DFT results

Compound, Space group, Functional, Result
trigonal RbNiInCl6, "P312, no. 149", SOGGA, largest spin moment on one atom 1.459 μB
rhombohedral Tl3MnIn3Cl8, "R-3m, no. 166", r²SCAN+U+rVV10, net moment 0.3 μB/atom